- PbRhNb [F-43m]: r²SCAN volume of the conventional unit cell (12 atoms) 244.0 Å³
- Au4ZnSc [Cmmm]: TM volume of the conventional unit cell (Z = 2) 204.8 Å³, volume per atom 17.07 Å³
- CrB-type CoTh: r²SCAN volume of the conventional unit cell (Z = 4) 163.3 Å³
- CuGeO3 [Pnma]: r²SCAN volume of the conventional unit cell 213.0 Å³, number of formula units Z 4
- Nb5Ag3 [C2/m]: WC volume of the conventional unit cell (16 atoms) 279.5 Å³
- rock salt KI: PBE+D3 volume of the conventional unit cell (8 atoms) 343.8 Å³
- Mg2GeHfO6 [Cc]: r²SCAN volume of the conventional unit cell 505.8 Å³, number of atoms in the cell 40, volume per atom 12.65 Å³
- AgRbF6 [R-3]: r²SCAN volume of the conventional unit cell (hexagonal axes, Z = 3) 374.9 Å³, volume per atom 15.62 Å³
- Cd2MgTe3 [Cc]: rev-vdW-DF2 volume of the conventional unit cell (24 atoms) 835.2 Å³, volume per atom 34.80 Å³
- AuInO [Cmme]: GGA-PBEsol volume of the conventional unit cell (12 atoms) 236.7 Å³
- GaMg5Ag4 [P4/mmm]: GGA-PBEsol volume of the conventional unit cell (10 atoms) 179.3 Å³, volume per atom 17.93 Å³
- BiCaCs [Pnma]: r²SCAN+rVV10 volume of the conventional unit cell (12 atoms) 490.4 Å³
- AgNb2Ta3 [P4/mmm]: HSE06 volume of the conventional unit cell 107.8 Å³, number of atoms in the cell 6
- Ta2BSb [Cmcm]: r²SCAN volume of the conventional unit cell (16 atoms) 253.9 Å³, volume per atom 15.87 Å³
- ReMoSe2Te2 [P3m1]: r²SCAN+D3(BJ) volume of the conventional unit cell 137.4 Å³, number of formula units Z 1
- RuAl2LiO6 [R3]: r²SCAN volume of the conventional unit cell (hexagonal axes) 275.7 Å³, number of atoms in the cell 30
- PbCr2MnSe6 [R3]: GGA-PBEsol volume of the conventional unit cell (hexagonal axes) 640.3 Å³, number of atoms in the cell 30
- Sn2Cu3Ag3 [R3m]: GGA-PBEsol volume of the conventional unit cell (hexagonal axes, Z = 3) 386.8 Å³, volume per atom 16.12 Å³
- CaAgAs [I4/mmm]: r²SCAN volume of the conventional unit cell 266.5 Å³, number of formula units Z 4
- RbAgSnCl6 [P312]: HSE06 volume of the conventional unit cell (9 atoms) 296.6 Å³
- Ca5Ba3Na2B6N12 [P2/m]: r²SCAN volume of the conventional unit cell 410.2 Å³, number of formula units Z 1, volume per atom 14.65 Å³
- ordered Zr0.5Hf0.5N [P4/mmm]: r²SCAN volume of the conventional unit cell (4 atoms) 47.27 Å³, volume per atom 11.82 Å³
- HgZn3Te3Se [Cm]: GGA-PBEsol volume of the conventional unit cell 449.1 Å³, number of formula units Z 2
- ScLa2Mg5 [I4/mmm]: MACE-MPA-0 (machine-learned potential) volume of the conventional unit cell (16 atoms) 431.0 Å³, volume per atom 26.94 Å³
- TiGeRuO6 [P4_2nm]: r²SCAN volume of the conventional unit cell (18 atoms) 182.7 Å³
- La2Zn7Sn [P-4m2]: r²SCAN volume of the conventional unit cell 201.5 Å³, number of formula units Z 1
- BePb4S4Se [Cm]: GGA-PBE volume of the conventional unit cell 543.7 Å³, number of atoms in the cell 20
- TlMnSb [P4/nmm]: r²SCAN volume of the conventional unit cell (Z = 2) 169.1 Å³, volume per atom 28.19 Å³
- SnLa2SrF4 [R-3m]: r²SCAN volume of the conventional unit cell (hexagonal axes) 511.7 Å³, number of atoms in the cell 24
- LaRuAuGa2 [P4/nmm]: rVV10 volume of the conventional unit cell (10 atoms) 209.4 Å³
- SrNi2Rh [Pmmn]: r²SCAN volume of the conventional unit cell 156.6 Å³, number of atoms in the cell 8
- IrCo3 [Cmmm]: MACE-MPA-0 (machine-learned potential) volume of the conventional unit cell 96.44 Å³, number of formula units Z 2